Simulation summary

CaPdH₂ (calcium palladium hydride) (P4/mmm) by r²SCAN+rVV10 → density ρ 5.21 g/cm³, energy above the convex hull of competing phases 16 meV atom⁻¹, cohesive energy E_c 3.45 eV per atom, density of states at the Fermi level 0.25 per eV per atom
InGa₂As₃ (indium gallium arsenide) (I4̄m2) by PBE+D3(BJ) → formation energy from the elements -0.25 eV per atom
NaFe₂F₆ (sodium iron fluoride) (C2) by r²SCAN+U (remark: the magnetic order is undecided) → max. atomic moment 4.09 Bohr magnetons, spontaneous magnetization 0.46 T, min(E_non-FM) − E_FM -14 meV per magnetic atom
MoCoNi3B5 (Amm2), no spin by DFT-r2SCAN → density ρ 7.59 g/cm³, cohesive energy E_c 5.79 eV per atom, density of states at the Fermi level 0.316 per eV per atom